Simulation summary

r²SCAN predicts that In6CuCa in P4/mmm has a mean atoms-in-molecules (AIM) charge on Ca of 1.41 e, a mean atoms-in-molecules (AIM) charge on Cu of -0.42 e and a mean atoms-in-molecules (AIM) charge on In of -0.17 e.
r²SCAN predicts that Sn2Sr3Ra in Pmc21 has a mean atoms-in-molecules (AIM) charge on Ra of 1.13 e, a mean atoms-in-molecules (AIM) charge on Sr of 1.28 e and a mean atoms-in-molecules (AIM) charge on Sn of -2.49 e.
r²SCAN gives Zn3AuBa2Ge4 in P-4m2 a mean atoms-in-molecules (AIM) charge on Ba of 1.25 e, a mean atoms-in-molecules (AIM) charge on Au of -0.76 e, a mean atoms-in-molecules (AIM) charge on Zn of 0.09 e and a mean atoms-in-molecules (AIM) charge on Ge of -0.50 e.
r2SCAN+rVV10 predicts that C32H26O6 in P-1 has a mean atoms-in-molecules (AIM) charge on C of 0.17 e, a mean atoms-in-molecules (AIM) charge on H of 0.06 e and a mean atoms-in-molecules (AIM) charge on O of -1.17 e.
r2SCAN+rVV10 predicts that Cd2Ra2P3 in C2/m has a mean atoms-in-molecules (AIM) charge on Ra of 1.37 e, a mean atoms-in-molecules (AIM) charge on Cd of 0.48 e and a mean atoms-in-molecules (AIM) charge on P of -1.24 e.
r²SCAN predicts that TiBaGe2O7 in C2 has a mean atoms-in-molecules (AIM) charge on Ba of 1.62 e, a mean atoms-in-molecules (AIM) charge on Ti of 2.40 e, a mean atoms-in-molecules (AIM) charge on Ge of 2.47 e and a mean atoms-in-molecules (AIM) charge on O of -1.28 e.
r²SCAN predicts that GaInMg2La in I4mm has a mean atoms-in-molecules (AIM) charge on La of 1.41 e, a mean atoms-in-molecules (AIM) charge on Mg of 1.39 e, a mean atoms-in-molecules (AIM) charge on In of -2.01 e and a mean atoms-in-molecules (AIM) charge on Ga of -2.18 e.
r²SCAN gives Ga4Ag5Ba2 in Fmmm a mean atoms-in-molecules (AIM) charge on Ba of 1.27 e, a mean atoms-in-molecules (AIM) charge on Ag of -0.46 e and a mean atoms-in-molecules (AIM) charge on Ga of -0.06 e.
r2SCAN+U gives NpSrNa2F8 in I-4m2 a mean atoms-in-molecules (AIM) charge on Na of 0.92 e, a mean atoms-in-molecules (AIM) charge on Sr of 1.72 e, a mean atoms-in-molecules (AIM) charge on Np of 2.83 e and a mean atoms-in-molecules (AIM) charge on F of -0.80 e.
r2SCAN+rVV10 gives C9H4MnN2O4 in P21/c a mean atoms-in-molecules (AIM) charge on Mn of 1.56 e, a mean atoms-in-molecules (AIM) charge on C of 0.59 e, a mean atoms-in-molecules (AIM) charge on O of -1.29 e, a mean atoms-in-molecules (AIM) charge on N of -1.35 e and a mean atoms-in-molecules (AIM) charge on H of 0.24 e.
r²SCAN gives IrLaBa2O6 in Fm-3m a mean atoms-in-molecules (AIM) charge on Ba of 1.59 e, a mean atoms-in-molecules (AIM) charge on La of 2.04 e, a mean atoms-in-molecules (AIM) charge on Ir of 2.07 e and a mean atoms-in-molecules (AIM) charge on O of -1.22 e.
r2SCAN+rVV10 predicts that KBaYBr6 in P-31c has a mean atoms-in-molecules (AIM) charge on K of 0.86 e, a mean atoms-in-molecules (AIM) charge on Ba of 1.58 e, a mean atoms-in-molecules (AIM) charge on Y of 2.10 e and a mean atoms-in-molecules (AIM) charge on Br of -0.76 e.
r²SCAN predicts that K2B2Se3O10 in Pnma has a mean atoms-in-molecules (AIM) charge on K of 0.89 e, a mean atoms-in-molecules (AIM) charge on B of 2.44 e, a mean atoms-in-molecules (AIM) charge on Se of 2.06 e and a mean atoms-in-molecules (AIM) charge on O of -1.28 e.
r2SCAN+rVV10 gives C8H12Br2N5ORe in P-1 a mean atoms-in-molecules (AIM) charge on Re of 1.87 e, a mean atoms-in-molecules (AIM) charge on C of 0.51 e, a mean atoms-in-molecules (AIM) charge on O of -0.49 e, a mean atoms-in-molecules (AIM) charge on N of -1.13 e, a mean atoms-in-molecules (AIM) charge on H of 0.12 e and a mean atoms-in-molecules (AIM) charge on Br of -0.60 e.
r²SCAN gives LuSF in R-3m a mean atoms-in-molecules (AIM) charge on Lu of 2.15 e, a mean atoms-in-molecules (AIM) charge on S of -1.34 e and a mean atoms-in-molecules (AIM) charge on F of -0.81 e.
r²SCAN predicts that Y2CoIr4Si3 in P-4m2 has a mean atoms-in-molecules (AIM) charge on Y of 1.83 e, a mean atoms-in-molecules (AIM) charge on Co of 0.29 e, a mean atoms-in-molecules (AIM) charge on Ir of -1.82 e and a mean atoms-in-molecules (AIM) charge on Si of 1.11 e.
r2SCAN+rVV10 predicts that C2H6MgO6 in Pbca has a mean atoms-in-molecules (AIM) charge on Mg of 1.78 e, a mean atoms-in-molecules (AIM) charge on H of 0.46 e, a mean atoms-in-molecules (AIM) charge on C of 1.70 e and a mean atoms-in-molecules (AIM) charge on O of -1.32 e.
r²SCAN gives Pd3Zn in P63/mmc a mean atoms-in-molecules (AIM) charge on Pd of -0.19 e and a mean atoms-in-molecules (AIM) charge on Zn of 0.57 e.
r²SCAN predicts that FeCo5 in Cmmm has a mean atoms-in-molecules (AIM) charge on Fe of 0.29 e and a mean atoms-in-molecules (AIM) charge on Co of -0.06 e.
r²SCAN predicts that Mn3Nb3Ge2Si in P-62m has a mean atoms-in-molecules (AIM) charge on Nb of 0.94 e, a mean atoms-in-molecules (AIM) charge on Mn of 0.27 e, a mean atoms-in-molecules (AIM) charge on Ge of -1.29 e and a mean atoms-in-molecules (AIM) charge on Si of -1.06 e.
r²SCAN predicts that Sn2Cr3V3 in R32 has a mean atoms-in-molecules (AIM) charge on V of 0.52 e, a mean atoms-in-molecules (AIM) charge on Cr of 0.20 e and a mean atoms-in-molecules (AIM) charge on Sn of -1.08 e.
r²SCAN predicts that Sn4IrNi2 in R-3m has a mean atoms-in-molecules (AIM) charge on Ni of -0.41 e, a mean atoms-in-molecules (AIM) charge on Ir of -1.09 e and a mean atoms-in-molecules (AIM) charge on Sn of 0.48 e.
r²SCAN predicts that BaZrF6 in R-3m has a mean atoms-in-molecules (AIM) charge on Ba of 1.79 e, a mean atoms-in-molecules (AIM) charge on Zr of 2.87 e and a mean atoms-in-molecules (AIM) charge on F of -0.78 e.
r²SCAN gives LaPd5In2 in Immm a mean atoms-in-molecules (AIM) charge on La of 1.52 e, a mean atoms-in-molecules (AIM) charge on Pd of -0.56 e and a mean atoms-in-molecules (AIM) charge on In of 0.63 e.